1. zircon-type ScVO4 in I41/amd: r2SCAN+rVV10 volume of the conventional unit cell (24 atoms) 278.9 Å³, volume per atom 11.62 Å³
2. Al₆Ge₄O₁₅ in R3, no. 146: r2SCAN meta-GGA volume of the conventional unit cell (hexagonal axes) 825.8 Å³, number of atoms in the cell 75, volume per atom 11.01 Å³
3. V₂MoO₈ in P1, no. 1: r2SCAN+rVV10 volume of the conventional unit cell (11 atoms) 172.5 Å³
4. InGaAl₂O₆ in Cm, no. 8: GGA-PBE volume of the conventional unit cell 223.6 Å³, number of formula units Z 2
5. Ti₂Sn₃SSe₉ in Cm, no. 8: rVV10 volume of the conventional unit cell 753.6 Å³, number of formula units Z 2, volume per atom 25.12 Å³
6. Hg₃AsSCl in P3m1, no. 156: r2SCAN+rVV10 volume of the conventional unit cell (Z = 1) 174.1 Å³
7. TaAu₃ in Pm3̄m, no. 221: mBEEF volume of the conventional unit cell 68.32 Å³, number of atoms in the cell 4
8. calcium ferrite (CaFe₂O₄) in Cc, no. 9: GGA-PBE volume of the conventional unit cell 429.5 Å³, number of formula units Z 4
9. In5Sn in C2/m: PET-OMat-S (machine-learned potential) (remark: doubtful: it relaxed to a cell whose proportions differ from the given one's by over 8%) volume of the conventional unit cell (12 atoms) 333.5 Å³, volume per atom 27.79 Å³
10. Sr₂CuTaO₆ in R3̄, no. 148: GGA-PBE volume of the conventional unit cell (hexagonal axes, 30 atoms) 377.7 Å³
11. Mg₂Pd₃Sb in C2/m, no. 12: r2SCAN meta-GGA volume of the conventional unit cell (Z = 2) 198.9 Å³
12. Cd3Zn3SeTe5 in Cm: PET-OMat-S (machine-learned potential) volume of the conventional unit cell 764.0 Å³, number of formula units Z 2, volume per atom 31.83 Å³
13. RuIrGa2 in Fm-3m: vdW-DF-C09 volume of the conventional unit cell 220.0 Å³, number of atoms in the cell 16, volume per atom 13.75 Å³
14. TaWIr₂ in P4/mmm, no. 123: r2SCAN meta-GGA volume of the conventional unit cell 61.32 Å³, number of formula units Z 1
15. RbF₃ in R3̄m, no. 166: r2SCAN meta-GGA volume of the conventional unit cell (hexagonal axes) 197.9 Å³, number of atoms in the cell 12
16. cubic cesium silver antimony chloride: TPSS volume of the conventional unit cell (Z = 4) 1265 Å³, volume per atom 31.62 Å³
17. AuGaTe2 in Ibam: r2SCAN meta-GGA volume of the conventional unit cell 488.2 Å³, number of formula units Z 4
18. 4H-silicon carbide: r2SCAN meta-GGA volume of the conventional unit cell 82.65 Å³, number of atoms in the cell 8
19. Ag₂Sb in Fm3̄m, no. 225: HSE06 hybrid DFT volume of the conventional unit cell (12 atoms) 281.8 Å³, volume per atom 23.48 Å³
20. Ta₃Ni in Pm3̄n, no. 223: GGA-PBEsol volume of the conventional unit cell (8 atoms) 128.0 Å³, volume per atom 16.00 Å³
21. Ho₅CoSb₂ in Pnma, no. 62: r2SCAN+rVV10 volume of the conventional unit cell (32 atoms) 809.9 Å³
22. InAl₃P₂As₂ in Amm2, no. 38: GFN1-xTB (tight binding) volume of the conventional unit cell 361.3 Å³, number of formula units Z 2
23. MgCdZnS₃ in P6₃mc, no. 186: SCAN+rVV10 volume of the conventional unit cell 265.3 Å³, number of formula units Z 2
24. Na₂AgZnF₈ in P1̄, no. 2: r2SCAN meta-GGA volume of the conventional unit cell (12 atoms) 162.4 Å³